* AgAlSe2 (#160): vdW-DF-cx conventional cell volume (hexagonal axes) 306.4 Å³, number of atoms in the cell 12
* CdPtSi (#62): MACE-MPA-0 (machine-learned potential) (remark: doubtful: it relaxed to a cell whose proportions differ from the given one's by over 8%) conventional cell volume 205.9 Å³, number of formula units Z 4
* AlGa3P2As2 (#2): PBEsol conventional cell volume 347.6 Å³, number of formula units Z 2
* Ti4AuZn (#123): PET-OMat-S (machine-learned potential) conventional cell volume (Z = 1) 100.4 Å³
* TiHfZr2 (#123): PBEsol+SOC conventional cell volume 82.57 Å³, number of formula units Z 1
* ordered Cd0.5Zn0.5O (#115): MACE-MPA-0 (machine-learned potential) conventional cell volume 58.08 Å³, number of atoms in the cell 4
* SrFeSn3 (#107): r2SCAN conventional cell volume 258.5 Å³, number of formula units Z 2
* TiNi6Ge (#225): r2SCAN conventional cell volume (32 atoms) 358.1 Å³